r²SCAN run on Na2V2As2O (I4/mmm, no. 139), face: (0 0 1) finished: mean surface energy of the equilibrium shape = 0.51 J/m², share of the equilibrium shape on its main form of face = 60 %, flatness of the equilibrium shape = 2.98, elongation of the equilibrium shape = 1, sphericity of the equilibrium shape = 0.76, formation energy of a 5 nm particle = -1.059 eV per atom
r²SCAN run on Ti3Ru4Si (P4/mmm) finished: mean surface energy of the equilibrium shape = 2.84 J/m², flatness of the equilibrium shape = 1, elongation of the equilibrium shape = 1.01, sphericity of the equilibrium shape = 0.97, formation energy of a 5 nm particle = -0.575 eV per atom